Simulation summary

As₂BaTi (space group P6₃/mmc, No. 194), +3.6% biaxial strain in the (0001) plane
functional: HSE
mean atomic volume: 25 Å³ per atom

Rb₂S₄Zn₃ (space group Ibam, No. 72)
functional: r²SCAN
root-mean-square displacement of Rb along one axis at 298 K: 0.151 Å
root-mean-square displacement of Zn along one axis at 298 K: 0.116 Å
root-mean-square displacement of S along one axis at 298 K: 0.112 Å

Bi2CuSnSe5 (space group Cmc21)
functional: r²SCAN+rVV10
bulk modulus B0: 37 GPa

MgSe₄SnSr (space group Fdd2, No. 43)
functional: r²SCAN+rVV10
5s orbital population per Sn atom (occupied states): 1.3
VBM-referenced center of mass of the occupied Sn 5s partial DOS: -7.57 eV
5p orbital population per Sn atom (occupied states): 2.1
4p orbital population per Se atom (occupied states): 5.0
VBM-referenced center of mass of the occupied Se 4p partial DOS: -1.59 eV